At the Boltzmann equation in PET-MAD, on a structure that the potential relaxed and DFT didn't level, AgI in F-43m (temperature: 300) shows a mode-averaged relative phonon linewidth ⟨Γ/ω⟩ (MLFF + BTE, 300 K) of 22.95 %. According to Boltzmann equation in PET-MAD, on a structure that the potential relaxed and DFT didn't, Hf2O3Zr in P-62m (temperature: 300) has a mode-averaged relative phonon linewidth ⟨Γ/ω⟩ (MLFF + BTE, 300 K) of 0.34 %, a wave-like tunneling fraction of κ_L at room temperature from the Boltzmann transport equation with a machine learning potential of 0.31 %, a Γ_4ph/Γ_total of heat-carrying modes (300 K, BTE, ML potential) of 7.1 % and a MFP below which phonons contribute 50% of κ_lat at room temperature (ML potential, BTE) of 113.5 nm. At the Boltzmann equation in PET-MAD, on a structure that the potential relaxed and DFT didn't level, Cd7Ge39K2Sr6 in R3 (temperature: 300) shows a mode-averaged relative phonon linewidth ⟨Γ/ω⟩ (MLFF + BTE, 300 K) of 20.10 %.